Compound & Space group & Method & Remark & Result \\
\hline
rhombohedral AuNi$_8$La$_3$ & R3m & DFT (r2SCAN) & - & net moment per formula unit 0.23 μB \\
tetragonal CdBeSi$_2$As$_4$ & I$\bar{4}$ & hybrid DFT (HSE06) & - & total spin moment per formula unit 0.00 μB \\
trigonal SnRb$_4$SbI$_3$ & P3m1 & r2SCAN+rVV10 & - & total spin moment 0.00 μB per formula unit \\
monoclinic Cu$_2$VYTe$_4$ & P2/m & AM05 & another spin order may be lower & total spin moment per formula unit 2.10 μB \\
monoclinic Ca$_2$Sb$_2$S$_5$ & P2$_1$/c & r2SCAN+rVV10 & - & net moment 0.00 μB/formula unit \\
trigonal PuSrLiBr$_6$ & P$\bar{3}$1c & r2SCAN+rVV10 & - & total spin moment 5.00 μB/formula unit \\
trigonal ThFeBr & P$\bar{3}$m1 & r2SCAN+rVV10 & - & total magnetic moment per formula unit 1.05 μB \\
orthorhombic UNa$_2$O$_4$ & Pbam & r2SCAN+rVV10 & - & net moment 0.00 μB/formula unit \\